Simulation summary

Ag8MnGa7O8SeS7 [P1, #1] by DFT-r2SCAN -> conventional cell volume 595.8 Å³, number of formula units Z 1